Formula, Symmetry, Method, Result
hexagonal ErPtSn, "P6̄2m, no. 189", r²SCAN, closest Pt–Sn contact distance 2.77 Å; closest Er–Pt contact distance 3.01 Å
triclinic C₁₀H₂₄GaN₃, "P1̄, no. 2", r²SCAN+rVV10, C11 18.6 GPa; C12 6.5 GPa; C13 6.4 GPa; C22 24.6 GPa; C23 8.8 GPa; C33 15.9 GPa